r2SCAN shifted to the HSE06 gap run on monoclinic NaBaScSi₂O₇ (#11) finished: direct absorption onset at α = 1 μm⁻¹ = 6.78 eV, calculated absorption onset relative to the band gap = 0.39 eV, direct absorption onset at α = 10 μm⁻¹ = 7.01 eV, α at 589 nm (direct transitions only) = 0.00 per μm, η_max of an ideal 0.5 μm thick solar cell (direct transitions only) = 0.0 %
r2SCAN+rVV10 shifted to the HSE06 gap run on Na2(NH3)8P3H3 (P21/m) finished: direct absorption onset at α = 1 μm⁻¹ = 3.42 eV, calculated absorption onset relative to the band gap = 0.06 eV, direct absorption onset at α = 10 μm⁻¹ = 3.74 eV, α at 589 nm (direct transitions only) = 0.00 per μm, η_max of an ideal 0.5 μm thick solar cell (direct transitions only) = 1.6 %
r2SCAN+rVV10 shifted to the HSE06 gap run on monoclinic C₃H₁₀Br₃NSn (#4) finished: direct absorption onset at α = 1 μm⁻¹ = 3.24 eV, calculated absorption onset relative to the band gap = 0.02 eV, direct absorption onset at α = 10 μm⁻¹ = 3.54 eV, α at 589 nm (direct transitions only) = 0.00 per μm, η_max of an ideal 0.5 μm thick solar cell (direct transitions only) = 2.6 %
r2SCAN+rVV10 shifted to the HSE06 gap run on orthorhombic Hf(SO₄)₂·4H₂O (#70) finished: direct absorption onset at α = 1 μm⁻¹ = 6.80 eV, calculated absorption onset relative to the band gap = 0.14 eV, direct absorption onset at α = 10 μm⁻¹ = 7.29 eV, α at 589 nm (direct transitions only) = 0.00 per μm, η_max of an ideal 0.5 μm thick solar cell (direct transitions only) = 0.0 %
r2SCAN+U shifted to the HSE06 gap run on triclinic K₂Co(H₂P₂O₇)₂·2H₂O (#2) finished: direct absorption onset at α = 1 μm⁻¹ = 6.35 eV, calculated absorption onset relative to the band gap = 1.21 eV, direct absorption onset at α = 10 μm⁻¹ = 8.31 eV, α at 589 nm (direct transitions only) = 0.00 per μm, η_max of an ideal 0.5 μm thick solar cell (direct transitions only) = 0.0 %
r2SCAN+rVV10 shifted to the HSE06 gap run on monoclinic Ba₆TeS₅ (#12) finished: direct absorption onset at α = 1 μm⁻¹ = 2.95 eV, calculated absorption onset relative to the band gap = 0.17 eV, direct absorption onset at α = 10 μm⁻¹ = 3.36 eV, α at 589 nm (direct transitions only) = 0.00 per μm, η_max of an ideal 0.5 μm thick solar cell (direct transitions only) = 4.9 %
r2SCAN+U shifted to the HSE06 gap run on YCo3O6 (C2/m) finished: direct absorption onset at α = 1 μm⁻¹ = 4.24 eV, calculated absorption onset relative to the band gap = 0.08 eV, direct absorption onset at α = 10 μm⁻¹ = 4.37 eV, α at 589 nm (direct transitions only) = 0.00 per μm, η_max of an ideal 0.5 μm thick solar cell (direct transitions only) = 0.0 %
r2SCAN shifted to the HSE06 gap run on tetragonal Zn₂SnSiN₄ (#82) finished: direct absorption onset at α = 1 μm⁻¹ = 2.89 eV, calculated absorption onset relative to the band gap = 0.12 eV, direct absorption onset at α = 10 μm⁻¹ = 3.78 eV, α at 589 nm (direct transitions only) = 0.00 per μm, η_max of an ideal 0.5 μm thick solar cell (direct transitions only) = 5.5 %
r2SCAN+rVV10 shifted to the HSE06 gap run on triclinic C₂₆H₂₀N₆O₁₂ (#2) finished: direct absorption onset at α = 1 μm⁻¹ = 3.30 eV, calculated absorption onset relative to the band gap = 0.12 eV, direct absorption onset at α = 10 μm⁻¹ = 3.44 eV, α at 589 nm (direct transitions only) = 0.00 per μm, η_max of an ideal 0.5 μm thick solar cell (direct transitions only) = 2.3 %
r2SCAN+U shifted to the HSE06 gap run on orthorhombic FrCeCl₅ (#71) finished: direct absorption onset at α = 1 μm⁻¹ = 2.98 eV, calculated absorption onset relative to the band gap = 0.03 eV, direct absorption onset at α = 10 μm⁻¹ = 3.26 eV, α at 589 nm (direct transitions only) = 0.00 per μm, η_max of an ideal 0.5 μm thick solar cell (direct transitions only) = 4.8 %
r2SCAN shifted to the HSE06 gap run on trigonal LiCuCdF₆ (#163) finished: direct absorption onset at α = 1 μm⁻¹ = 3.82 eV, calculated absorption onset relative to the band gap = 0.04 eV, direct absorption onset at α = 10 μm⁻¹ = 3.90 eV, α at 589 nm (direct transitions only) = 0.00 per μm, η_max of an ideal 0.5 μm thick solar cell (direct transitions only) = 0.2 %
r2SCAN+U shifted to the HSE06 gap run on orthorhombic ZnMn₂O₄ (#70) finished: direct absorption onset at α = 1 μm⁻¹ = 3.02 eV, calculated absorption onset relative to the band gap = 0.09 eV, direct absorption onset at α = 10 μm⁻¹ = 3.54 eV, α at 589 nm (direct transitions only) = 0.00 per μm, η_max of an ideal 0.5 μm thick solar cell (direct transitions only) = 4.1 %
r2SCAN+rVV10 shifted to the HSE06 gap run on KCaHoBr6 (P-31c) (remark: 4f levels left out) finished: direct absorption onset at α = 1 μm⁻¹ = 5.88 eV, calculated absorption onset relative to the band gap = 0.08 eV, direct absorption onset at α = 10 μm⁻¹ = 5.98 eV, α at 589 nm (direct transitions only) = 0.00 per μm, η_max of an ideal 0.5 μm thick solar cell (direct transitions only) = 0.0 %
r2SCAN+U shifted to the HSE06 gap run on MnFeSbO6 (P42nm) finished: direct absorption onset at α = 1 μm⁻¹ = 3.27 eV, calculated absorption onset relative to the band gap = 0.30 eV, direct absorption onset at α = 10 μm⁻¹ = 3.34 eV, α at 589 nm (direct transitions only) = 0.00 per μm, η_max of an ideal 0.5 μm thick solar cell (direct transitions only) = 2.3 %
r2SCAN+rVV10 shifted to the HSE06 gap run on monoclinic Pb₂(C₂O₄)Br₂ (#12) finished: direct absorption onset at α = 1 μm⁻¹ = 3.95 eV, calculated absorption onset relative to the band gap = 0.14 eV, direct absorption onset at α = 10 μm⁻¹ = 4.15 eV, α at 589 nm (direct transitions only) = 0.00 per μm, η_max of an ideal 0.5 μm thick solar cell (direct transitions only) = 0.0 %
r2SCAN+rVV10 shifted to the HSE06 gap run on rhombohedral Rb₄NaTl₃Br₈ (#166) finished: direct absorption onset at α = 1 μm⁻¹ = 4.43 eV, calculated absorption onset relative to the band gap = 0.17 eV, direct absorption onset at α = 10 μm⁻¹ = 5.08 eV, α at 589 nm (direct transitions only) = 0.00 per μm, η_max of an ideal 0.5 μm thick solar cell (direct transitions only) = 0.0 %
r2SCAN+rVV10 shifted to the HSE06 gap run on BaGd2Cl8 (C2/m) finished: direct absorption onset at α = 1 μm⁻¹ = 5.23 eV, calculated absorption onset relative to the band gap = 0.11 eV, direct absorption onset at α = 10 μm⁻¹ = 6.83 eV, α at 589 nm (direct transitions only) = 0.00 per μm, η_max of an ideal 0.5 μm thick solar cell (direct transitions only) = 0.0 %
r2SCAN shifted to the HSE06 gap run on tetragonal Al₂Sn(BO₃)₂F₂ (#141) finished: direct absorption onset at α = 1 μm⁻¹ = 5.57 eV, calculated absorption onset relative to the band gap = 0.24 eV, direct absorption onset at α = 10 μm⁻¹ = 6.00 eV, α at 589 nm (direct transitions only) = 0.00 per μm, η_max of an ideal 0.5 μm thick solar cell (direct transitions only) = 0.0 %
r2SCAN+rVV10 shifted to the HSE06 gap run on orthorhombic Tl₃PbI₅ (#19) finished: direct absorption onset at α = 1 μm⁻¹ = 3.27 eV, calculated absorption onset relative to the band gap = 0.11 eV, direct absorption onset at α = 10 μm⁻¹ = 3.46 eV, α at 589 nm (direct transitions only) = 0.00 per μm, η_max of an ideal 0.5 μm thick solar cell (direct transitions only) = 2.4 %
r2SCAN shifted to the HSE06 gap run on orthorhombic Am₂O₂(CO₃) (#63) finished: direct absorption onset at α = 1 μm⁻¹ = 2.93 eV, calculated absorption onset relative to the band gap = 0.00 eV, direct absorption onset at α = 10 μm⁻¹ = 3.19 eV, α at 589 nm (direct transitions only) = 0.00 per μm, η_max of an ideal 0.5 μm thick solar cell (direct transitions only) = 5.4 %
r2SCAN shifted to the HSE06 gap run on orthorhombic Cr₂ZrO₈ (#31) finished: direct absorption onset at α = 1 μm⁻¹ = 3.73 eV, calculated absorption onset relative to the band gap = 0.13 eV, direct absorption onset at α = 10 μm⁻¹ = 3.86 eV, α at 589 nm (direct transitions only) = 0.00 per μm, η_max of an ideal 0.5 μm thick solar cell (direct transitions only) = 0.5 %
r2SCAN shifted to the HSE06 gap run on Na3PtSc3O8 (R-3m) finished: direct absorption onset at α = 1 μm⁻¹ = 4.45 eV, calculated absorption onset relative to the band gap = 0.63 eV, direct absorption onset at α = 10 μm⁻¹ = 5.46 eV, α at 589 nm (direct transitions only) = 0.00 per μm, η_max of an ideal 0.5 μm thick solar cell (direct transitions only) = 0.0 %
r2SCAN shifted to the HSE06 gap run on K2Cd(SeO3)2 (R-3m) finished: direct absorption onset at α = 1 μm⁻¹ = 5.68 eV, calculated absorption onset relative to the band gap = 0.21 eV, direct absorption onset at α = 10 μm⁻¹ = 5.80 eV, α at 589 nm (direct transitions only) = 0.00 per μm, η_max of an ideal 0.5 μm thick solar cell (direct transitions only) = 0.0 %
r2SCAN+rVV10 shifted to the HSE06 gap run on monoclinic C₉H₉F₃N₂O₃S (#4) finished: direct absorption onset at α = 1 μm⁻¹ = 4.57 eV, calculated absorption onset relative to the band gap = 0.01 eV, direct absorption onset at α = 10 μm⁻¹ = 4.58 eV, α at 589 nm (direct transitions only) = 0.00 per μm, η_max of an ideal 0.5 μm thick solar cell (direct transitions only) = 0.0 %